First-principles data

compound	symmetry	case	functional	remark	result
monoclinic Cl5InNp	C2/c	-	r2SCAN+U	-	energy above hull 197 meV/atom; density 3.63 g/cm³
tetragonal CuIn3Ti12	P4/mmm	-	r²SCAN	-	states at the Fermi level 0.70 per eV per atom
tetragonal F5FeKORb2	I4mm	-	r2SCAN+U	-	energy above hull 80 meV/atom; density 3.69 g/cm³
tetragonal Ti8Zn	I4/mmm	(0 0 1) facet, thickness t = 3.9 Å	r²SCAN	-	surface energy 1.67 J/m2
orthorhombic HgSe	Pmmn	-	r2SCAN+rVV10	-	colour CIELAB (L*) 67; colour CIELAB (a*) 0.00; colour CIELAB (b*) 2; colour CIELAB (C*) 2
Ba3Ca2Ag3	Cmcm	-	r²SCAN	metallic, and in good metals electrons carry most of the heat	bulk over shear modulus 2.29; longitudinal sound speed 2.67 km/s; transverse sound speed 1.40 km/s; mean sound speed 1.57 km/s; Debye temperature 139 K; minimum lattice thermal conductivity 0.27 W/(m K)
tetragonal Al6VZr	P4/mmm	-	r²SCAN	-	reflectance (450 nm) 55 %; reflectance (550 nm) 55 %; reflectance (633 nm) 50 %; reflectance (650 nm) 49 %
orthorhombic N2TaV	Pmm2	-	r2SCAN+SOC	-	calculated band gap 0.00 eV